{"compound": "Co₂Nb₂BaAs₄", "space_group": "P2₁/m, No. 11", "method": "DFT-r2SCAN", "remark": "the magnetic order is undecided", "net magnetization [μB per atom]": 0.00}
{"compound": "ScSbS₃", "space_group": "Pnma, No. 62", "method": "DFT-r2SCAN", "net magnetization [μB per atom]": 0.00}